{"compound": "In4P3Sb", "space_group": "Amm2", "method": "PBEsol", "volume of the unit cell (16 atoms) [Å³]": 441.0, "volume per atom [Å³]": 27.56}
{"compound": "SnTiSrBaO₆", "space_group": "F4̄3m", "method": "PBE", "unit cell volume (Z = 4) [Å³]": 546.4}